Simulation summary

HSE06 predicts that Mo₂ScB₆ (space group P6/mmm, hexagonal) has a unit-cell volume of 159.3 Å³ and a number of atoms in the cell of 18.
r2SCAN+rVV10 predicts that MgCd3Sb4 (space group Pc) has a unit-cell volume (16 atoms) of 459.0 Å³ and a volume per atom of 28.69 Å³.
PBEsol predicts that Na₂KCsSe₂ (space group P4mm, tetragonal) has a unit-cell volume of 185.1 Å³, a number of formula units Z of 1 and a volume per atom of 30.85 Å³.
PBEsol predicts that Li₇SbO₆ (space group R3, rhombohedral) has a unit-cell volume (hexagonal axes, 42 atoms) of 387.5 Å³ and a volume per atom of 9.227 Å³.